Compound  Symmetry  Method  Remark  Result
Zr6GaN4  No. 63  r2SCAN  -  volume of the conventional unit cell 630.1 Å³; number of formula units Z 4; volume per atom 14.32 Å³
BiOF  No. 129  PBE  -  volume of the conventional unit cell 82.68 Å³; number of atoms in the cell 6; volume per atom 13.78 Å³
Al4PAsSb2  No. 160  optB88-vdW  -  volume of the conventional unit cell (hexagonal axes) 625.1 Å³; number of formula units Z 3
SnZrO4  No. 65  r2SCAN  -  volume of the conventional unit cell 150.4 Å³; number of formula units Z 2
Li7Rh  P63/mmc  r2SCAN  -  volume of the conventional unit cell 254.4 Å³; number of formula units Z 2; volume per atom 15.90 Å³
SrAg2SnSi  I4mm  PBEsol  -  volume of the conventional unit cell (Z = 2) 220.6 Å³
CuHf2Si3  No. 115  r2SCAN  -  volume of the conventional unit cell (Z = 1) 92.04 Å³; volume per atom 15.34 Å³
Ga2SrS2Se2  No. 66  SevenNet-l3i5 (machine-learned potential)  -  volume of the conventional unit cell 734.8 Å³; number of formula units Z 4
Co4Rh  No. 139  PBEsol  -  volume of the conventional unit cell (10 atoms) 111.4 Å³
Al4Te2SeS  No. 156  PBE+D3(BJ)  -  volume of the conventional unit cell 212.5 Å³; number of formula units Z 1; volume per atom 26.57 Å³
TiVCr2N4  P2/m  PBEsol  doubtful: it relaxed to a cell whose proportions differ from the given one's by over 8%  volume of the conventional unit cell (24 atoms) 209.0 Å³
CoSr2SbO6  No. 2  r2SCAN+U  -  volume of the conventional unit cell (10 atoms) 123.8 Å³; volume per atom 12.38 Å³